Calculated properties

PdCd2Cu2Au2 in Pm, 2 + 2 superlattice | GGA-PBEsol | density of states within about 0.4 eV of the Fermi level 0.314 states/eV per atom
intermetallic CaAgCu$_4$ in I$\bar{4}$m2 | DFT-LDA | density of states within about 0.4 eV of the Fermi level 0.428 states/eV per atom
vanadium zirconium tantalum oxide (VZrTaO$_6$) in P4$_2$nm, in the VRuTaO$_6$ lattice | GGA-PBEsol | density of states within about 0.4 eV of the Fermi level 0.299 states/eV per atom | spin polarisation near the Fermi level 86.02 % | largest spin moment on one atom 1.331 μB
Cd2GeSn3Se6 in C2/m | GGA-PBEsol | density of states within about 0.4 eV of the Fermi level 0.179 states/eV per atom | highest zone-centre vibration of the computed cell 152.0 cm⁻¹
intermetallic HfTiZnGa in I$\bar{4}$m2, neutral zinc-on-titanium antisite defect, 32 atoms per supercell | HSE | density of states within about 0.4 eV of the Fermi level 0.515 states/eV per atom
potassium thallium gold telluride (KTlAu$_2$Te$_2$) in C2/m | DFT-LDA | density of states within about 0.4 eV of the Fermi level 0.072 states/eV per atom
intermetallic Mg$_2$ScCu in P4mm, substitutional zinc impurity at the magnesium site (4-fold site), x_Zn = 25% | r²SCAN | density of states within about 0.4 eV of the Fermi level 0.531 states/eV per atom
Rh2CuAl8 in C2/m | DFT-LDA | density of states within about 0.4 eV of the Fermi level 0.300 states/eV per atom
Hf3Zr2WN6 in P3m1 | HISS | density of states within about 0.4 eV of the Fermi level 0.236 states/eV per atom
intermetallic FeTl$_{12}$ in Im$\bar{3}$ | mBEEF | density of states within about 0.4 eV of the Fermi level 0.605 states/eV per atom | spin polarisation near the Fermi level -23.66 % | largest spin moment on one atom 3.124 μB
Mn$_5$B$_2$Ga in I4/mcm | r²SCAN | density of states within about 0.4 eV of the Fermi level 0.481 states/eV per atom | spin polarisation near the Fermi level 17.02 % | largest spin moment on one atom 2.480 μB
Pt5Ni7 in Cm | GGA-PBEsol | density of states within about 0.4 eV of the Fermi level 1.540 states/eV per atom | spin polarisation near the Fermi level -40.57 % | largest spin moment on one atom 0.725 μB
intermetallic Ca$_3$Mg$_4$Ag$_2$La$_3$ in Imm2 | GGA-PBEsol | density of states within about 0.4 eV of the Fermi level 0.856 states/eV per atom | shear modulus (Hill average) 19.77 GPa | Young's modulus (Hill average) 50.43 GPa | highest zone-centre vibration of the computed cell 227.0 cm⁻¹ | energy of mixing from CaMg2La and CaAg2La in the Fm-3m structure 25.17 meV/atom | Poisson's ratio (Hill average) 0.275
Li$_9$Mg$_2$GeO$_3$ in P$\bar{3}$m1 | HSE | density of states within about 0.4 eV of the Fermi level 0.130 states/eV per atom
YWO4 in Cmmm | r²SCAN | density of states within about 0.4 eV of the Fermi level 0.377 states/eV per atom
Ti2Ge in P31m | DFT-LDA | density of states within about 0.4 eV of the Fermi level 0.770 states/eV per atom